Task: estimate the PET-MAD-S 1.6 (machine-learned potential) result for AsFrNa2O4 in I-42m.
Answer: volume of the conventional unit cell 283.3 Å³, number of formula units Z 2 and volume per atom 17.70 Å³

Task: estimate the MACE-MPA-0 (machine-learned potential) result for GaNSr in P4/nmm.
Answer: unit-cell volume (Z = 2) 115.8 Å³

Q: What does DFT (PBEsol) give for OS3Zr2 in Pmc2_1?
A: The cell volume V is 186.3 Å³ and the number of atoms in the cell is 12.

Task: estimate the r2SCAN meta-GGA result for CoCu3La4 in P4/mmm.
Answer: unit cell volume 191.2 Å³, number of atoms in the cell 8 and volume per atom 23.90 Å³

Task: estimate the r²SCAN+D3(BJ) result for MgPtSn in P-62m.
Answer: cell volume (Z = 3) 169.2 Å³

Task: estimate the vdW-DF3-opt1 result for TaTe4 in P4/mcc.
Answer: unit cell volume 290.4 Å³, number of formula units Z 2 and volume per atom 29.04 Å³

Q: What does r²SCAN+D3(BJ) give for BaCuFSe in P4/nmm?
A: The cell volume V is 161.1 Å³ and the number of formula units Z is 2.

Task: estimate the MACE-MPA-0 (machine-learned potential) result for Ag2OPd in Cmcm.
Answer: cell volume (16 atoms) 247.4 Å³

Task: estimate the r2SCAN meta-GGA result for Ag10Au2BiIn3 in Pmmm.
Answer: volume of the conventional unit cell 303.0 Å³ and number of atoms in the cell 16

Task: estimate the r2SCAN meta-GGA result for KTl2InF6 in P21/c.
Answer: unit cell volume 374.6 Å³ and number of atoms in the cell 20

Task: estimate the r2SCAN meta-GGA result for Ag5Se3 in P-1.
Answer: conventional cell volume 345.6 Å³ and number of atoms in the cell 16

Task: estimate the r²SCAN+rVV10 result for CuHg2GaSe4 in I-4.
Answer: cell volume (16 atoms) 399.4 Å³